crystal & symmetry & functional & isochoric heat capacity (50 K) [J/(mol K)] & isochoric heat capacity (100 K) [J/(mol K)] & isochoric heat capacity (200 K) [J/(mol K)] & isochoric heat capacity (298 K) [J/(mol K)] & isochoric heat capacity (600 K) [J/(mol K)] & isochoric heat capacity (1000 K) [J/(mol K)] & experiment \\
\hline
FeNi$_8$ & I4/mmm, #139 & r²SCAN & 27.9 & 109.8 & 183.6 & 204.3 & 219.6 & 222.3 & - \\
lanthanum calcium borate (CaLa$_2$B$_{10}$O$_{19}$) & C2, #5 & r²SCAN & 51 & 144 & 301 & 426 & 640 & 730 & heat capacity 477 J/(mol K) (single crystal, 298 K) \\